Simulation summary

| compound | theory | shortest distance across the interface [Å] | interface dipole barrier [eV] |
|---|---|---|---|
| P6/mmm NdGa2(10-12) on P4/nmm BaHCl(001) | r2SCAN+rVV10 | 2.84 | 0.88 |